Simulation summary

At the r2SCAN+rVV10 level, rhombohedral Pb3(PO4)2 shows a bandgap pressure coefficient αP of 38.5 meV/GPa, a computed derivative of the band gap with respect to ln V of -3.25 eV, a computed aV (lowest direct gap) of -3.57 eV and a bulk modulus of 84.2 GPa. Experimentally, it has a bulk modulus of 43.93 GPa (trigonal high-pressure phase, 298 K, fit to data at 1.8-6 GPa, extrapolated to zero pressure, compression).
At the r²SCAN level, orthorhombic Ca2NiPtP2 (space group Pmc2_1, orthorhombic) shows an interband contribution to ε2 at 3 eV of 9.0 and an interband contribution to ε2 at 5 eV of 6.5.
At the GGA-PBEsol level, monoclinic SrIn2I4 (space group C2/m, monoclinic) (1 GPa) (remark: without LO-TO splitting) shows a maximum zone-center phonon frequency (no LO-TO splitting) of 138 cm-1.
At the r2SCAN+rVV10 level, monoclinic ZrO2 (11-1) covered by cubic Au (100), lattice match 2 (remark: this method failed a lab check: work of separation) shows an ideal work of separation (W_sep) of 0.828 J m-2.
According to r²SCAN, tetragonal Fe4Ge (space group I4/m, tetragonal) has an interband contribution to ε2 at 3 eV of 14 and an interband contribution to ε2 at 5 eV of 7.4.
According to r²SCAN, Sc2Hf3Ir3Cu2Sn2Sb3 (space group R3m) has an atomic volume of 20 A^3/atom.
At the r2SCAN+rVV10 level, cubic NaCl (100) covered by orthorhombic YGe3 (010), lattice match 2 (remark: this method failed a lab check: work of separation) shows an ideal work of separation (W_sep) of 0.302 J m-2.
According to r²SCAN, the (102) face of tetragonal MgPdW2O8 (space group P4_2/mmc, tetragonal) has a VBM depth below vacuum of 6.6 eV.